Calculated properties

Compound & Symmetry & Functional & Result \\
\hline
LiRbTe & No. 194 & r²SCAN & volume of the unit cell 206.0 Å³; number of atoms in the cell 6; volume per atom 34.33 Å³ \\
cristobalite-type boron phosphate & - & optB86b-vdW & unit cell volume 125.0 Å³; number of atoms in the cell 12 \\
GaPtTi & No. 194 & r²SCAN & unit cell volume 92.01 Å³; number of formula units Z 2; volume per atom 15.34 Å³ \\
LiYGe & P-62m & r²SCAN & volume of the unit cell 184.2 Å³; number of formula units Z 3; volume per atom 20.47 Å³ \\
Ba3Al4Si2 & P-62m & r²SCAN & unit-cell volume 262.4 Å³; number of atoms in the cell 9 \\
Cr2Se4Zn & No. 227 & r²SCAN & cell volume 1169 Å³; number of atoms in the cell 56 \\
ordered SnS0.5Se0.25Te0.25 & No. 8 & PBEsol & unit-cell volume (16 atoms) 417.3 Å³ \\
BBe2F2O3Tl & No. 155 & r²SCAN & cell volume V (hexagonal axes) 335.6 Å³; number of atoms in the cell 27 \\
GeSe2Sn & No. 166 & PET-OMAD-S (machine-learned potential) & cell volume V (hexagonal axes) 285.3 Å³; number of formula units Z 3 \\
ordered Ge0.5Sn2.5C & No. 156 & MACE-MPA-0 (machine-learned potential) & volume of the unit cell (8 atoms) 184.5 Å³ \\
IInTe & No. 14 & r2SCAN+D3(BJ) & conventional cell volume 473.4 Å³; number of formula units Z 4 \\
Bi2HfO6Pb & No. 146 & SCAN & unit cell volume (hexagonal axes, Z = 3) 463.1 Å³; volume per atom 15.44 Å³ \\
CsNdTe2 & R-3m & vdW-DF-cx & unit cell volume (hexagonal axes) 483.0 Å³; number of atoms in the cell 12 \\
CrHf2Mo3 & No. 166 & r2SCAN-L & volume of the unit cell (hexagonal axes) 309.3 Å³; number of atoms in the cell 18; volume per atom 17.18 Å³ \\
Fe15Pt & No. 221 & PBEsol & conventional cell volume 183.7 Å³; number of atoms in the cell 16; volume per atom 11.48 Å³ \\
Mg4Se5Zn & No. 160 & PBEsol & unit cell volume (hexagonal axes) 760.8 Å³; number of formula units Z 3; volume per atom 25.36 Å³ \\